Q: What does r²SCAN give for orthorhombic In<sub>4</sub>IrLa in Pmma, No. 51?
A: The closest Ir–In contact distance is 2.62 Å and the closest La–Ir contact distance is 3.04 Å.

Q: What does r2SCAN + SOC give for electrons in Cs2PdSb2 in Cmcm (remark: The undoped crystal's own electrons and holes change the coefficient by 10 μV/K or more up to 10¹⁹ per cm³ at 900 K, and the second set's often at heavier doping and lower temperature too. Those values hang on the gap, and on giving electrons and holes the same relaxation time. HSE06 gives these bands a gap of 1.23 eV)?
A: The Seebeck coefficient (1e+18 cm⁻³ doping, 300 K) is -574 uV/K, the Seebeck coefficient (1e+19 cm⁻³ doping, 300 K) is -378 uV/K, the Seebeck coefficient (1e+20 cm⁻³ doping, 300 K) is -193 uV/K and the Seebeck coefficient (1e+21 cm⁻³ doping, 300 K) is -57 uV/K.

Task: estimate the r²SCAN result for Pt6CuAl in P4/mmm.
Answer: Re ε<sub>r</sub> at 633 nm wavelength -8.3 and imaginary part of the dielectric constant at a wavelength of 633 nm 25

Task: estimate the r²SCAN result for monoclinic potassium hydrogen phosphoramidate in P2<sub>1</sub>/c, No. 14.
Answer: u<sub>rms</sub>(K) along a at 298 K 0.133 Å, u<sub>rms</sub>(K) along b at 298 K 0.123 Å, rms thermal displacement of K atoms parallel to c at 298 K 0.137 Å, u<sub>rms</sub>(P) along a at 298 K 0.099 Å, u<sub>rms</sub>(P) along b at 298 K 0.115 Å and rms thermal displacement of P atoms parallel to c at 298 K 0.104 Å

Q: What does HSE give for triclinic Zr<sub>2</sub>Ba<sub>5</sub>N<sub>6</sub> in P-1, No. 2?
A: The calculated smallest direct band-gap energy E<sub>g</sub>,dir is 2.45 eV and the calculated band gap with SOC is 2.38 eV.

Q: What does r²SCAN give for monoclinic Ru<sub>2</sub>La<sub>2</sub>Ge in C2/c, No. 15?
A: The L* is 80, the a* value is 0.00, the CIE 1976 b* coordinate is 1 and the metric chroma C*<sub>ab</sub> is 1.

Task: estimate the HSE result for substitutional carbon on the silicon site complexed with substitutional aluminum on the silicon site in β-trisilicon tetranitride in P6<sub>3</sub>/m, No. 176.
Answer: E<sub>bind</sub> for Fermi level in the middle of the gap (> 0 is attractive) 0.17 eV and E<sub>bind</sub> for neutral defects (> 0 is attractive) 0.93 eV

Task: estimate the r2SCAN+rVV10 with HSE06 band edges result for Cu(111) bonded to ilmenite-type ZnTiO<sub>3</sub>(10−14).
Answer: φ<sub>Bn</sub> 1.59 eV

Q: What does r²SCAN give for Ti3Mn2Ir in P4/mmm?
A: The Curie temperature is 476 K, the mean-field transition temperature T<sub>MF</sub> is 590 K and the θ<sub>CW</sub> is 590 K.

Q: What does r²SCAN give for Ti4CrRh3 in P4/mmm?
A: The mean-field transition temperature T<sub>MF</sub> is 638 K and the θ<sub>CW</sub> is 638 K.

Task: estimate the r2SCAN+U result for orthorhombic NaFePO<sub>4</sub>F in Pbcn, No. 60.
Answer: electric field gradient V<sub>zz</sub> at Na 0.80 ×10²¹ V/m², quadrupole asymmetry parameter for sodium 0.97, abs(C<sub>Q</sub>) for Na 2.00 MHz, highest nuclear quadrupole resonance frequency of sodium 1.15 MHz, electric field gradient V<sub>zz</sub> at Fe 2.35 ×10²¹ V/m² and quadrupole asymmetry parameter for iron 0.56

Task: estimate the r2SCAN+rVV10 result for tetragonal C<sub>14</sub>H<sub>24</sub>FeKN<sub>8</sub> in I4/m, No. 87.
Answer: volume magnetization μ<sub>0M</sub> 0.026 T

Task: estimate the r²SCAN result for Sr2CoInO5 in Cmc21.
Answer: avg. spin mag. moment per Co (own + induced) 3.82 μB

Task: estimate the r2SCAN+rVV10 result for orthorhombic ordered BaSe<sub>0.5</sub>S<sub>0.5</sub> in Pmmn, No. 59 (temperature: 300 K).
Answer: κ<sub>L</sub> 5.3 W/(m·K), lattice thermal conductivity without isotope scattering 5.4 W/(m·K), polycrystalline lattice thermal conductivity (100 nm grain size) 3.2 W/(m·K), phonon thermal diffusivity D<sub>ph</sub> 4.6 mm²/s, C<sub>V</sub>/V 1.17 MJ/(m³ K) and heat-capacity-weighted relative anharmonic linewidth (% of phonon frequency) 1.8

Q: What does r²SCAN give for Hf on Si's site next to Hf on Si's site in α-quartz SiO2 in P3221?
A: The E(+/0) - E<sub>VBM</sub> is -0.18 eV and the E(0/−) - E<sub>VBM</sub> is 6.19 eV.

Task: estimate the r²SCAN result for orthorhombic NbTa<sub>2</sub>N<sub>5</sub> in Cmcm, No. 63.
Answer: average volume per atom 12.8 Å^3/atom

Task: estimate the r²SCAN result for Sc2Mo4Si5 in Ibam.
Answer: ε<sub>2</sub> at 3 eV excluding the intraband (Drude) term 19 and ε<sub>2</sub> at 5 eV excluding the intraband (Drude) term 11

Task: estimate the r2SCAN+rVV10 result for 1L MoSSe (S side down) on a NbSe<sub>2</sub> electrode.
Answer: unrelaxed separation energy per unit area 0.305 J/m², interfacial separation d<sub>int</sub> 3.31 Å, contact work function 5.76 eV and shift of the vacuum level caused by the 2D overlayer -0.927 eV

Task: estimate the G0W0 with spin-orbit coupling result for orthorhombic OsSbTe in Pbca, No. 61.
Answer: calculated bandgap energy 0.79 eV

Task: estimate the r2SCAN+U result for a (0001)-oriented surface of trigonal barium cobalt niobate in P-3m1, No. 164 (top layer half a plane of Co, then BaO<sub>3</sub>, from the bulk band edges).
Answer: surface ionisation energy 3.97 eV

Task: estimate the r²SCAN result for ScMgNiRh in F-43m.
Answer: unscreened intraband plasma energy 3.83 eV, smallest principal value of unscreened ħω_p 3.58 eV, lowest plasmon energy ħω_pl 12.92 eV, −ε<sub>1</sub>/ε<sub>2</sub> at 633 nm 0.64, solar absorptivity of the opaque material 37 % and visible transmittance T<sub>vis</sub> at a film thickness of 10 nm 42 %

Task: estimate the r²SCAN result for Ti9N11 in P4/mmm.
Answer: net magnetization 0.00 μB per atom

Q: What does HSE give for Nb on Th's site in Ca2ThSi8O20 in I422?
A: The E(+/0) - E<sub>VBM</sub> is 2.76 eV and the E<sub>CBM</sub> - E(+/0) is 4.04 eV.

Task: estimate the r²SCAN result for rhombohedral ordered Hg<sub>0.5</sub>Cd<sub>0.5</sub>F<sub>3</sub> in R-3, No. 148.
Answer: magnitude of the Hg spin magnetic moment with spin-orbit coupling 0.56 μB and magnitude of the F spin magnetic moment with spin-orbit coupling 0.21 μB